Simulation summary

## L21 Ru₂VGa, spin-orbit: if heavy
linear response in r2SCAN results
r2SCAN e-ph coupling parameter λ (incl. SOC correction, if any): 0.11

## calcium silver germanide (CaAg₂Ge₂) (I4/mmm)
linear response in r2SCAN results
r2SCAN e-ph coupling parameter λ (incl. SOC correction, if any): 0.30